DFT results

Calculations on VOF in P2/m with the RPA on the spins' coupling (on r²SCAN+U's orbitals) yield a FM stabilisation energy in the random-phase approximation (RPA) of -64 meV per magnetic atom. With r2SCAN, we obtain for Cs2K2TeO5 in P42/mnm an rms vibrational amplitude of cesium in the c direction at 298 K of 0.134 Å, a root-mean-square displacement of cesium perpendicular to the c axis at 298 K of 0.146 Å, an rms vibrational amplitude of potassium in the c direction at 298 K of 0.115 Å, a root-mean-square displacement of potassium perpendicular to the c axis at 298 K of 0.125 Å, an rms vibrational amplitude of tellurium in the c direction at 298 K of 0.078 Å and a root-mean-square displacement of tellurium perpendicular to the c axis at 298 K of 0.096 Å. Calculations on KPbGaF6 in P312 with HSE06 yield a computed bandgap of 5.71 eV. Calculations on Ca2RuPtN in P4/mmm with r2SCAN yield an interband contribution to ε2 at 3 eV of 5.7 and an interband contribution to ε2 at 5 eV of 4.4.